compound & symmetry & case & theory & remark & result & experiment \\
\hline
C30H18O6 & P-1 & - & r²SCAN+rVV10 & - & C 2p electron count per atom (filled states) 2.7; normalized first moment of the occupied C 2p projected density of states about the VBM -5.39 eV; H 1s electron count per atom (filled states) 0.7; normalized first moment of the occupied H 1s projected density of states about the VBM -7.15 eV; O 2p electron count per atom (filled states) 4.1; normalized first moment of the occupied O 2p projected density of states about the VBM -6.09 eV & - \\
Fm-3m Cu(110) on Cmc21 BaMgF4(010) & - & - & r²SCAN+rVV10 & this method failed a lab check: work of separation & work of separation W_sep 0.487 J m-2 & - \\
Ba3B2 & I4/mmm & - & DFT-r2SCAN & - & density ρ 3.49 g cm⁻³; cohesive energy Ec 3.69 eV atom⁻¹; density of states at the Fermi level 0.61 per eV per atom & - \\
rhombohedral Zn4PbS2Se3 & R3m, rhombohedral & - & DFT-PBEsol & - & V/N 23.6 Å³/atom & - \\
orthorhombic CrPdO4 & Cmmm, orthorhombic & at 300 K & DFT-r2SCAN & - & Λ_median of heat-carrying phonons 55 nm; κ-weighted median phonon speed 4.2 km/s; median heat-carrier lifetime 12 ps & - \\
BiOSe & I4/mmm & neutral Se vacancy, Se-rich & DFT-r2SCAN & - & energy of formation 0.37 eV & - \\
orthorhombic Be2CdSe3 & Fdd2, orthorhombic & at 300 K & DFT-r2SCAN & - & κL along a 6.7 W/(m K); lattice thermal conductivity along the b axis 6.4 W/(m K); LTC along the c-axis 6.6 W/(m K) & - \\
KFeIrO6 & C2 & - & r²SCAN+U & - & enthalpy of formation -1.10 eV atom⁻¹ & - \\
orthorhombic PtSiSb & Pbca, orthorhombic & holes & r²SCAN + SOC & The undoped crystal's own electrons and holes change the coefficient by 10 μV/K or more up to 10¹⁸ per cm³ at 300 K, up to 10¹⁹ at 600 K and up to 10²⁰ at 900 K, and the second set's often at heavier doping and lower temperature too. Those values hang on the gap, and on giving electrons and holes the same relaxation time. HSE06 gives these bands a gap of 0.40 eV & thermoelectric power at 300 K and a carrier density of 1e+18 cm⁻³ 453 μV K⁻¹; thermoelectric power at 300 K and a carrier density of 1e+19 cm⁻³ 312 μV K⁻¹; thermoelectric power at 300 K and a carrier density of 1e+20 cm⁻³ 153 μV K⁻¹; thermoelectric power at 300 K and a carrier density of 1e+21 cm⁻³ 44 μV K⁻¹ & - \\
ZnGaGeN3 & P21 & - & DFT-HSE06 & - & enthalpy of formation -0.35 eV atom⁻¹ & - \\
orthorhombic Sn2NiLa & Cmcm, orthorhombic & +0.8% biaxial strain in the (001) plane & DFT-PBEsol & - & V/N 23.1 Å³/atom & - \\
HgIn4P4S & R3m & Li on Hg's site & r²SCAN+rVV10 with HSE06 band edges & - & acceptor level (0/-) above Ev 0.04 eV; acceptor level (0/-) below Ec 1.13 eV & - \\
rhombohedral ScKO2 & R-3m, rhombohedral & N on the O site (N_O) & r²SCAN with HSE06 band edges & - & acceptor level (0/-) above Ev 2.16 eV; acceptor level (0/-) below Ec 3.21 eV & - \\
monoclinic Al4SiO8 & C2/m, monoclinic & at 300 K & DFT-r2SCAN & - & phonon frequency below which 50% of the heat is carried 141 cm⁻¹; phonon frequency below which 90% of the heat is carried 329 cm⁻¹ & - \\
monoclinic Na6Si2O7 & C2/m, monoclinic & - & DFT-r2SCAN & - & effective mass of electrons 0.59 m0 & - \\
tetragonal SnRu2LaP & P4/nmm, tetragonal & - & DFT-r2SCAN & - & La-5d N(EF) per eV per La atom 0.73; La-4f N(EF) per eV per La atom 0.10; Ru-4d N(EF) per eV per Ru atom 0.82; Sn-5s N(EF) per eV per Sn atom 0.064; Sn-5p N(EF) per eV per Sn atom 0.54; P-3p N(EF) per eV per P atom 0.20 & - \\
MnCu4Zn & C2/m & - & DFT-r2SCAN & - & ρλ along the worst axis 17.3 ×10⁻¹⁶ Ω m² & - \\
trigonal Cd3PCl3 & P-3m1, trigonal & - & r²SCAN+rVV10 and r²SCAN & - & frequency of the most intense IR-active phonon 116 cm⁻¹; intensity of the strongest infrared line 165 km/mol; ΣI_IR 1094 km/mol; largest ωLO among the polar modes 395 cm⁻¹ & - \\
baddeleyite (ZrO2) & - & Ti on the Zr site (Ti_Zr) & the study of a defect (r²SCAN, along one configuration coordinate) & - & FWHM of the defect emission band at 300 K 0.63 eV; Huang-Rhys factor of the defect 11.7 & - \\
triclinic C11H14N4O7 & P-1, triclinic & - & r²SCAN+rVV10 & - & shortest H–N distance 1.02 Å; shortest C–H distance 1.08 Å; shortest O–N distance 1.22 Å; shortest C–O distance 1.24 Å; minimum C–C interatomic distance 1.37 Å & - \\
C(0001) (P6_3/mmc)/SrTiO3(100) (Pm-3m) interface & - & - & r²SCAN+rVV10 & this method failed a lab check: work of separation & work of separation W_sep 0.432 J m-2 & - \\
monoclinic PaLi2K2Se4 & C2/m, monoclinic & - & DFT-HSE06 & - & calculated min. direct gap 2.24 eV & - \\
Ca2AsBr & C2/c & - & r²SCAN+rVV10 & - & E_above_hull 0.0 meV atom⁻¹; cohesive energy Ec 4.06 eV atom⁻¹; density ρ 3.56 g cm⁻³ & - \\
tetragonal In2Ba3O5Se & P4/mmm, tetragonal & - & DFT-r2SCAN & - & lattice vibrational free energy at 50 K 40 meV atom⁻¹; lattice vibrational free energy at 100 K 36 meV atom⁻¹; lattice vibrational free energy at 200 K 17 meV atom⁻¹; lattice vibrational free energy at 298 K -12 meV atom⁻¹; lattice vibrational free energy at 600 K -141 meV atom⁻¹; lattice vibrational free energy at 1000 K -370 meV atom⁻¹ & - \\
cubic Li2S & - & - & vdW-DF2 & - & enthalpy of formation -1.57 eV atom⁻¹ & formation enthalpy = -106.9 kcal/mol (298 K) \\
tetragonal CrRb2Cl5 & P4/mmm, tetragonal & - & r²SCAN+U+rVV10 & - & electron effective mass mn* (density of states) 4.6 m0; effective density of states in the conduction band at 300 K 2.4e+20 cm^-3; energy of the next same-spin conduction band above the lowest conduction band 1.00 eV; mh* 1.7 m0; effective hole mass for density of states calculations 3.2 m0; 300 K effective density of valence-band states NV 1.4e+20 cm^-3 & - \\
MnNi2In3 & P4/mmm & at 1.5 GPa & PBEsol+DMFT & - & maximum dynamically screened moment of a d shell in the paramagnetic state 3.123 μ_B; largest instantaneous d-shell magnetic moment 3.350 μ_B & - \\
monoclinic Al2Y4O9 & P2_1/c, monoclinic & Al-on-Y antisite defect (Al_Y), site 4e at 0.02 0.1 0.31, in the growth that favours it most & r²SCAN with HSE06 band edges & further charges may be stable & E_form at the VBM (q = 0) 1.98 eV; E_form at the VBM (q = -1) 7.88 eV; E_form at the VBM (q = -2) 13.40 eV & - \\
Mg(0001) (P6_3/mmc)/MgGeAs2(110) (I-42d) interface & - & - & r²SCAN+rVV10 & - & shortest film–substrate distance 2.65 Å; interface dipole potential -0.534 eV & - \\
SiO2 with a BaSb metal gate & - & - & r²SCAN with HSE06 band edges & a learned potential made the glass; doubtful & Schottky barrier Φp 6.35 eV & - \\
monoclinic ZnIrBa3 & P2_1/m, monoclinic & - & r²SCAN+rVV10 & - & ρλ along the worst axis 43.3 ×10⁻¹⁶ Ω m² & - \\
RaNb2O6 & P21/c & - & DFT-r2SCAN & - & average volume of radium atoms by Bader partitioning 26.3 Å^3; average volume of niobium atoms by Bader partitioning 9.3 Å^3; average volume of oxygen atoms by Bader partitioning 14.1 Å^3 & - \\